Simulation summary

Zr$_{3}$Cu$_{4}$Ge$_{2}$ in P-62m; r2SCAN meta-GGA; shear elastic modulus: 78.8 GPa; elastic modulus: 200 GPa; Poisson's ratio: 0.27; ρ: 7.85 g/cm3; bulk modulus: 145 GPa; universal anisotropy index A^U: 0.43